Computed values

| formula | symmetry | functional | remark | result |
|---|---|---|---|---|
| Co2VGa | Fm-3m | LAK | - | cell volume (16 atoms) 199.5 Å³ |
| Ga5AlN4P2 | R3, no. 146 | DFT (PBEsol) | - | unit-cell volume (hexagonal axes) 497.3 Å³; number of atoms in the cell 36 |
| TiTaMo2 | F-43m, no. 216 | PET-OMat-S (machine-learned potential) | - | unit-cell volume (16 atoms) 262.2 Å³ |
| ScAlN2 | P4/nmm, no. 129 | DFT-LDA | - | cell volume 76.97 Å³; number of formula units Z 2 |
| Cd2Zn2Te3Se | C2, no. 5 | HSE06+D3 | - | conventional cell volume 461.8 Å³; number of atoms in the cell 16; volume per atom 28.86 Å³ |
| ZrNbSi2Bi2 | P4mm, no. 99 | MS-PBEl | - | cell volume V (6 atoms) 122.1 Å³ |
| Mo2AsP | P-6m2, no. 187 | DFT (PBEsol) | - | unit cell volume 59.72 Å³; number of atoms in the cell 4 |
| AlIn3S4Se2 | Cm, no. 8 | optB88-vdW | - | volume of the unit cell 587.3 Å³; number of formula units Z 2 |
| CoF2 | P4_2/mnm, no. 136 | r²SCAN+U | - | cell volume V (Z = 2) 70.14 Å³ |
| Au8AlGe2 | Immm | r2SCAN meta-GGA | - | unit cell volume (22 atoms) 398.9 Å³; volume per atom 18.13 Å³ |
| Ba3Si2N2 | P2_1/m, no. 11 | r²SCAN+rVV10 | - | volume of the unit cell 351.3 Å³; number of formula units Z 2 |
| HfTe | P-6m2, no. 187 | LAK | - | volume of the unit cell 48.18 Å³; number of atoms in the cell 2 |
| Na2Ti4Cr2O13 | C2/m | PBE+U | - | unit cell volume (42 atoms) 516.2 Å³ |
| 10H-SiC | P3m1 | HSE06+D3 | - | unit cell volume 201.2 Å³; number of atoms in the cell 20 |
| VTe | R-3m | r²SCAN+rVV10 | - | volume of the unit cell (hexagonal axes) 139.2 Å³; number of formula units Z 3 |
| L12 CrPd3 | Pm-3m, no. 221 | SevenNet-l3i5 (machine-learned potential) | not the ground state | unit cell volume 59.99 Å³; number of atoms in the cell 4 |